Computed values

1. VFe14Ge (Pm-3m), (100) surface, slab: large: RPBE E_ads(C) from RPBE 0.87 eV, E_ads(O) from RPBE -1.14 eV, RPBE adsorption energy difference E_ads(C) − E_ads(O) 2.01 eV